Calculated properties

Task: estimate the r²SCAN with HSE06 band edges result for interstitial Ge in diamond-cubic Ge (Fd-3m) (in the growth that favours it most).
Answer: midgap formation energy 3.84 eV

Task: estimate the AM05 result for NiZnAs (Pmn21, orthorhombic) (remark: doubtful: it includes the strain energy of another functional's geometry).
Answer: E − E(F-43m) 17.35 meV atom⁻¹

Task: estimate the r²SCAN+rVV10 with HSE06 band edges result for the F-43m GaP(110)/Fm-3m BaF2(110) heterojunction, coincidence cell 3.
Answer: valence band lineup (film measured from the substrate) 4.80 eV and conduction band lineup (film measured from the substrate) -1.82 eV

Q: What does an optimally tuned hybrid (PBE-based) give for ordered HfSe0.5S2.5 (Pm, monoclinic)?
A: The tuned short-range exact-exchange mixing parameter is 26.0 % and the Wannier spread Ω of the orbital used for tuning is 2.32 Å².

Q: What does DFT (r2SCAN) give for Mg6Ag5Ga (Cmmm)?
A: The volume per atom is 18.1 Å3/atom.

Q: What does PBEsol+DMFT give for HfTi2AlB (P4/mmm, tetragonal)?
A: The long-time d-shell moment in the paramagnet (maximum over sites) is 0.151 Bohr magnetons, the largest instantaneous d-electron local moment is 1.595 Bohr magnetons and the quasiparticle mass renormalisation is 1.155.

Q: What does hybrid DFT (HSE06) give for Ta2Ni3Se8 (Pbam, orthorhombic)?
A: The calculated minimum vertical gap between the valence and conduction bands is 1.07 eV.

Q: What does DFT-PBEsol give for Nb3VB4 (Cm, monoclinic)?
A: The volume per atom is 10.7 Å3/atom.

Q: What does r²SCAN+rVV10 give for Fr4HfS4 (I-42m, tetragonal)?
A: The number of 5d electrons per hafnium atom in filled states is 2.8, the number of 3p electrons per sulfur atom in filled states is 5.0 and the barycentre of the filled part of the S 3p band referenced to the valence band edge Ev is -0.97 eV.

Q: What does DFT (r2SCAN) give for tungsten dissolved at low concentration in orthorhombic nickel germanide (remark: it replaces Ni)?
A: The solution energy referenced to the solute chemical potential at saturation is 1.50 eV and the solute relaxation volume is 8.0 Å³ per solute atom.

Task: estimate the DFT (r2SCAN) result for Li2Ba2Cd (Immm, orthorhombic).
Answer: E_f -0.14 eV per atom

Task: estimate the r²SCAN+rVV10 result for K2Ge3Te5 (C2/m).
Answer: ΔE_hull 45 meV atom⁻¹, crystal binding energy relative to isolated atoms 3.09 eV per atom, D_calc 4.67 g cm⁻³ and formation energy with SOC -0.434 eV per atom